First-principles data

Crystal; Space group; Method; Remark; Result
Ag3Ga2InSeS5; P1; HSE06 hybrid DFT; -; "unit-cell volume 557.4 Å³; number of atoms in the cell 24"
Hg3Tl2Se4; C2/c; RPBE; it relaxed far from the starting structure; "unit-cell volume (36 atoms) 1607 Å³; volume per atom 44.63 Å³"
galena (lead sulphide); -; SCAN; -; "unit-cell volume 210.8 Å³; number of formula units Z 4"
IrRuSbTeS2; P21; r2SCAN+rVV10; -; unit-cell volume (12 atoms) 220.7 Å³
Al3GaP2As2; Amm2; GFN1-xTB (tight binding); -; "unit-cell volume 348.8 Å³; number of atoms in the cell 16"
Hf2PdSb3; P-4m2; r2SCAN-L; -; "unit-cell volume 133.5 Å³; number of formula units Z 1; volume per atom 22.25 Å³"
fluorite-type PtAl2; Fm-3m; r2SCAN meta-GGA; -; "unit-cell volume 206.9 Å³; number of atoms in the cell 12"
Ti15AgN8; Imm2; r2SCAN meta-GGA; -; "unit-cell volume 598.1 Å³; number of formula units Z 2"